Calculated properties

formula  space group  theory  unit cell volume (hexagonal axes) [Å³]  number of atoms in the cell
KCu3O2  R-3m  WC  292.1  18